Calculations on VCuSb in I4/mmm with DFT (r2SCAN) yield a mean Bader charge (V) of 0.80 e, a mean Bader charge (Cu) of -0.30 e and a mean Bader charge (Sb) of -0.49 e.
With r2SCAN+rVV10, we obtain for C6H14N4O8S2 in Cc an electron density of states mass of 9.8 m_e, an effective density of conduction states at 300 K of 7.7e+20 per cm³, a distance to the next conduction band of 0.00 eV, a hole mass of 19 m_e, a hole density of states mass of 14 m_e and an effective density of valence states at 300 K of 1.3e+21 per cm³.
With DFT (r2SCAN), we obtain for HfRhPtZn in F-43m a unscreened plasma energy of free electrons of 5.69 eV, a lowest plasmon of 14.97 eV, a plasmonic quality −ε1/ε2 at 633 nm of 0.22, a sunlight absorbed by an opaque piece of 44 %, a daylight through a 10 nm film of 45 % and a mean interband ε2 from 800 to 2500 nm of 20.
With r2SCAN+rVV10, we obtain for Ge3Te4 in Fd-3m a shear modulus of 11 GPa and a Young's modulus of 30 GPa.
With DFT (r2SCAN), we obtain for Zr3SiO in Cmcm (remark: metallic, and in good metals electrons carry most of the heat) a bulk over shear modulus of 1.75, a longitudinal sound speed of 6.69 km/s, a transverse sound speed of 3.81 km/s, a mean sound speed of 4.23 km/s, a Debye temperature of 495 K and a minimum lattice thermal conductivity of 1.2 W/(m K).
Calculations on the (001) surface plane of HfN2 in I4/mcm with DFT (r2SCAN) yield a work function of 4.81 eV.
With MS0, we obtain for RhPd3As8 in R-3 a density of states within about 0.4 eV of the Fermi level of 0.292 states/eV per atom.
With r2SCAN with HSE06 band edges, we obtain for F on Se's site in Cu2CdSiSe4 in Pmn21 (site 4b at 0.23 0.16 0.64, in the growth that favours it most) (remark: further charges may be stable) a formation energy with Fermi level at valence band top (charge +1) of 0.75 eV and a formation energy with Fermi level at valence band top (charge -1) of 3.84 eV.
With HSE06 + SOC, we obtain for AgCuIn2Te2Se2 in C2 a undoped carriers of each sign (600 K) of 1.5e+16 per cm³ and a undoped carriers of each sign (900 K) of 2.8e+17 per cm³.
Calculations on ordered Ge0.75Si0.25O2 in P3_221 (temperature: 300 K) with DFT (r2SCAN) yield a lattice thermal conductivity of 5.3 W/(m K), an isotopically pure lattice thermal conductivity of 5.4 W/(m K), a lattice thermal conductivity in 100 nm grains of 3.4 W/(m K), a lattice thermal diffusivity of 2.5 mm²/s, an isochoric heat capacity of 2.09 MJ/(m³ K) and a heat capacity weighted anharmonic linewidth percent of frequency of 1.6.
Calculations on TiWSe2Te2 in P3m1 with rVV10 yield a lowest optical phonon at the zone centre (negative if imaginary) of 19.68 cm⁻¹.
With r2SCAN+U+rVV10, we obtain for Ni(CH3O2N2)2·2H2O in C2/c a mean Bader charge (Ni) of 1.32 e, a mean Bader charge (C) of 2.19 e, a mean Bader charge (O) of -1.28 e, a mean Bader charge (N) of -0.84 e and a mean Bader charge (H) of 0.53 e.